| compound | symmetry | theory | remark | magnetic moment [μB/formula unit] |
|---|---|---|---|---|
| InCrO3 | R3c | r2SCAN+U+rVV10 | the magnetic order is undecided | 3.0 |
| Mg$_3$CoAl$_9$Si$_5$ | P$\bar{6}$2m, No. 189 | DFT-PBE | - | 0.00 |
| PbFeTaO5 | C2/c | DFT (r2SCAN) | - | 0.00 |
| inverse Heusler Fe$_2$RuSi | - | DFT (r2SCAN) | - | 5.21 |
| TiFeO$_3$ | R32, No. 155 | DFT-PBE | another spin order may be lower | 4.0 |
| TaNi5Zn2 | I4/mmm | DFT-PBEsol | - | 0.00 |
| SrSnAs$_2$ | Fdd2, No. 43 | r2SCANh | - | 0.00 |
| tetragonal ZnP$_2$ | - | r2SCANh | - | 0.00 |
| In$_3$GaO$_6$ | R$\bar{3}$, No. 148 | r2SCAN+rVV10 | - | 0.00 |
| Fe$_2$Ni$_3$Pd$_4$ | C2/m, No. 12 | optPBE-vdW | - | 8.94 |
| Cr$_4$AlN$_3$ | P6$_3$/mmc, No. 194 | DFT-PBEsol | another spin order may be lower | 6.24 |
| CFe2SiSm | Cmcm, #63 | DFT-PBE | 4f moments left out | 0.00 |
| Co$_7$NiPt$_2$ | P4/mmm, No. 123 | DFT (r2SCAN) | - | 15.35 |
| UB$_2$ | P6/mmm, No. 191 | r2SCANh | - | 1.31 |
| BaFe2ZrO6 | R3 | SCAN | - | 0.02 |
| TiV$_2$Al$_2$ | P4/mbm, No. 127 | DFT (r2SCAN) | - | 0.00 |
| Cs$_4$Cr$_2$S$_5$ | Cm, No. 8 | optB88-vdW | another spin order may be lower | 6.00 |
| Mg2Zn2SiN4 | P-1 | DFT (r2SCAN) | - | 0.00 |
| Y$_3$TiO | Pm$\bar{3}$m, No. 221 | PBEsol+SOC | doubtful: the run may have ended in a false, metastable or unconverged electronic or spin state | 0.00 |
| MgY$_4$ScFe$_2$ | R$\bar{3}$m, No. 166 | DFT (LDA) | another spin order may be lower | 1.91 |
| D022 TaGa$_3$ | - | DFT-PBE | - | 0.00 |
| Ti$_2$AlSn | P4/mmm, No. 123 | DFT (r2SCAN) | - | 0.00 |
| orthorhombic LiMnO$_2$ | - | r2SCAN+U | - | 0.00 |
| BaZr(BO3)2 | C2/c | DFT (r2SCAN) | - | 0.00 |
| CrAl$_8$ | I4/mmm, No. 139 | hybrid DFT (HSE06) | - | 3.72 |
| ZrAuIn | P$\bar{6}$2m, No. 189 | DFT (r2SCAN) | - | 0.00 |
| Fe5GaAl2 | P4/mmm | OFR2 | - | 6.69 |
| Tm$_4$RhHg$_3$ | P4/mmm, No. 123 | DFT-PBEsol | 4f moments left out | 0.00 |
| Na$_4$CrSe$_2$Br$_3$ | P6$_3$/mmc, No. 194 | r2SCAN+rVV10 | the magnetic order is undecided | 3.0 |
| VP$_2$O$_7$ | P2$_1$, No. 4 | r2SCAN+U | the magnetic order is undecided | 1.0 |
| Ca$_4$MgO$_5$ | R$\bar{3}$m, No. 166 | r2SCAN+U | - | 0.00 |
| MgFeSn2O6 | R3 | DFT-PBEsol | another spin order may be lower | 4.07 |